Calculated properties

Within HSE06, a substitutional Sn impurity at the Sb site (SnSb) in hexagonal rubidium antimonide (P6₃/mmc) is found to have a donor level (+1/0) above Ev of 0.23 eV and a donor level (+1/0) below Ec of 0.42 eV.